Computed values

Within r2SCAN, diffusion of interstitial Sb in α-quartz SiO2 (triply positive) (remark: The lowest form's or the saddle's largest moves, in the smaller cell and then in HSE06, add up to over 0.8 Å, so HSE06's value is less sure) is found to have an E_m along [0 0 1] of 0.64 eV and an upper-bound migration barrier for 3D percolation of 1.75 eV.